Fe(SeO4)F (space group P-1) | r2SCAN+U | specific heat at constant volume at 298 K 0.593 kJ/(kg K)
AlB4N5 (space group I-4m2), -1% uniaxial strain along [110] | GW (G0W0 from r2SCAN) | theoretical E_gap 4.7 eV
Ag2(BF4)F2 (space group Pmc2_1) | r2SCAN | mean Bader atomic volume of silver 18.1 Å3 | mean Bader atomic volume of boron 1.0 Å3 | mean Bader atomic volume of fluorine 14.5 Å3
1T-MoTe2 (space group P-3m1), on the lattice of VTe2 | HSE06 | DOS within ~0.2 eV of EF 0.331 states/eV per atom | Fermi velocity averaged over the Fermi surface 2.628 10⁵ m/s
Sc5Co4Cu (space group P4/mmm) | r2SCAN+rVV10 (remark: doubtful: the cells may be in different spin or electronic states, so their differences needn't come from the stated change) | volume per atom 15 Å^3/atom
In6GaBi4 (space group P-6m2) | r2SCAN+rVV10 | ε″ (interband, 3 eV) 12 | ε″ (interband, 5 eV) 2.7
KTmO2 (space group R-3m) | r2SCAN | formation energy per atom -3.1 eV/atom
Ce2MnO2S2 (space group C2/m) | r2SCAN | volume per atom 18 Å^3/atom
AsSeS (space group C2/m) | HSE06 | theoretical E_gap 0.7 eV
alpha-Al2O3, (N_O + V_Al) complex | r2SCAN (remark: N_O–v_Al can rearrange into a lower defect; the host may rearrange around v_Al(+1); v_Al can rearrange into a lower defect) | pairing energy for N_O^3+ + V_Al^1+ ⇌ (N_O–V_Al)^4+ (> 0 is attractive) 5.21 eV
FeGaGe (space group Fddd) | r2SCAN | shear modulus 71.3 GPa | Young's modulus of elasticity 175 GPa | Poisson ratio (ν) 0.23 | theoretical density 7.65 g cm⁻³ | incompressibility K 106 GPa | elastic anisotropy (universal index) 0.18
SnSb3 (space group Pmm2) | r2SCAN+rVV10 | number of electrons in occupied 5p states per Sb atom 3.2 | Sb 5p-band center vs. EF (occupied states) -3.15 eV